1. rhombohedral niobium tin platinum sulfide (NbSnPtS₆) (R3): r²SCAN+rVV10 calculated band gap 0.00 eV
2. tetragonal intermetallic DyZn₅Al₃ (I4/mmm): r2SCAN absorption of a small sphere in water (400 to 700 nm) 8.9 μm²/μm³, absorption of a small sphere in water (700 to 1350 nm) 2.6 μm²/μm³
3. monoclinic intermetallic Sc₂Ta (C2/m): r2SCAN resistivity times mean free path along worst axis 33.8 ×10⁻¹⁶ Ω m²
4. orthorhombic potassium titanium oxide (K₂TiO₃) (Cmcm): HSE06 calculated least direct gap 5.19 eV, calculated band gap with spin-orbit coupling 5.19 eV
5. hexagonal zirconium tin sulfide (Zr₅Sn₃S) (P6₃/mcm): r2SCAN mean Bader basin volume (Zr) 16.5 Å³, mean Bader basin volume (Sn) 29.3 Å³, mean Bader basin volume (S) 19.7 Å³
6. trigonal ordered ZrS₁.₂₅Te₀.₇₅ (P3m1): rVV10 energy of formation -1.35 eV/atom
7. monoclinic strontium zinc titanium oxide (SrZnTi₂O₆) (C2/c), (110) surface, top layer O, then Sr, from the bulk band edges: r2SCAN surface ionization energy 6.21 eV
8. EuZnSn3 (I4mm), (112) surface: r²SCAN+rVV10 surface energy 0.57 J/m2